Computed values

When BaSrPt2Ge6 (Amm2, No. 38) is calculated with HSE06, the unit cell volume is 420.5 Å³ and the number of formula units Z is 2.
We ran mBEEF on Sc2SiO5 (scandium oxyorthosilicate) (I41/amd, No. 141) and found that its unit-cell volume is 403.0 Å³, its number of formula units Z is 4 and its volume per atom is 12.59 Å³.
When gamma-CsPbI3 (Pnma) is calculated with r2SCAN+rVV10, the cell volume V (Z = 4) is 934.0 Å³.
When GaAlAs2 (P-3m1, No. 164) is calculated with MACE-MPA-0 (machine-learned potential), the cell volume V is 76.58 Å³ and the number of formula units Z is 1.
We ran r2SCAN on Cu2SiSeTe2 (Cmc21, No. 36) and found that its conventional cell volume is 579.7 Å³, its number of atoms in the cell is 24 and its volume per atom is 24.15 Å³.
When La3PbO2 (Fmmm, No. 69) is calculated with r2SCAN, the conventional cell volume (24 atoms) is 574.6 Å³.
We ran r2SCAN on TaS (tantalum monosulfide) (P63/mmc, No. 194) and found that its cell volume V is 61.34 Å³, its number of atoms in the cell is 4 and its volume per atom is 15.33 Å³.
We ran r2SCAN on Lu15In4HfN20 (R3m, No. 160) and found that its unit-cell volume (hexagonal axes, Z = 3) is 1565 Å³.
When Li5HCl4 (I4/mmm, No. 139) is calculated with r2SCAN, the conventional cell volume (Z = 2) is 307.3 Å³ and the volume per atom is 15.36 Å³.
We ran r2SCAN on Ti3Pt7Au4 (Cmmm, No. 65) and found that its conventional cell volume (28 atoms) is 441.0 Å³.
When Mn3V2Si3O12 (Ia-3d, No. 230) is calculated with r2SCAN+U, the unit cell volume is 1662 Å³ and the number of formula units Z is 8.
We ran r2SCAN+U on Li2V5F12 (R-3, No. 148) and found that its unit cell volume (hexagonal axes) is 705.1 Å³ and its number of atoms in the cell is 57.